Simulation summary

FeF3 [P42/mnm]
functional: r²SCAN+U
net magnetic moment: 0.00 μB per formula unit

VTeSe [P2/m]
functional: r²SCAN+D3(BJ)
remark: another spin order may be lower
net magnetic moment: 1.21 μB per formula unit

zinc germanium phosphide (ZnGeP2) [P-42c]
functional: r2SCAN meta-GGA
net magnetic moment: 0.00 μB per formula unit

F4LiNp [C2/c]
functional: r2SCAN meta-GGA
net magnetic moment: 0.00 μB per formula unit

Au3MoTe4 [P-43m]
functional: mBEEF
remark: another spin order may be lower
net magnetic moment: 1.00 μB per formula unit

CsK2P [F-43m]
functional: r²SCAN+rVV10
net magnetic moment: 0.00 μB per formula unit

As6Re4Se3 [R3m]
functional: r2SCAN meta-GGA
net magnetic moment: 0.00 μB per formula unit

CoFe7N2 [P4/mmm]
functional: r2SCAN meta-GGA
remark: another spin order may be lower
net magnetic moment: 20.70 μB per formula unit

KNi2O4 [Pmmn]
functional: r²SCAN+rVV10
remark: the magnetic order is undecided
net magnetic moment: 1.00 μB per formula unit

S2SnSr [Cc]
functional: rev-vdW-DF2
net magnetic moment: 0.00 μB per formula unit

Hf2O6Ti [C2/c]
functional: HSEsol
net magnetic moment: 0.00 μB per formula unit

SnWO4 [C2/c]
functional: r2SCAN meta-GGA
net magnetic moment: 0.00 μB per formula unit

CsCl-type neptunium monoselenide
functional: PBEsol+SOC
remark: another spin order may be lower
net magnetic moment: 4.24 μB per formula unit

CrN3Sc2 [I4/mmm]
functional: r²SCAN+rVV10
remark: not the ground state
net magnetic moment: 2.99 μB per formula unit

AuNTi2 [P63/mmc]
functional: r2SCAN meta-GGA
net magnetic moment: 0.00 μB per formula unit

AlNi4Ti3 [P4/mmm]
functional: GGA-PBE
net magnetic moment: 0.00 μB per formula unit

Re2S7SeTa2 [P3m1]
functional: r2SCAN meta-GGA
remark: another spin order may be lower
net magnetic moment: 2.32 μB per formula unit

ZnCo4S5 [Cmc21]
functional: r²SCAN+rVV10
net magnetic moment: 0.00 μB per formula unit

FeSe5V2 [Cmcm]
functional: r²SCAN+rVV10
remark: the magnetic order is undecided
net magnetic moment: 0.00 μB per formula unit

L12 InZr3
functional: r2SCAN meta-GGA
net magnetic moment: 0.00 μB per formula unit

CoGa11Sc3 [P4/mmm]
functional: r2SCAN meta-GGA
net magnetic moment: 0.00 μB per formula unit

P2PbRb4Se8 [Ibam]
functional: r²SCAN+rVV10
net magnetic moment: 0.00 μB per formula unit

Sr2La2O5 [Cmcm]
functional: r2SCAN meta-GGA
net magnetic moment: 0.00 μB per formula unit

Fe3P [Fm-3m]
functional: r2SCAN meta-GGA
net magnetic moment: 6.2 μB per formula unit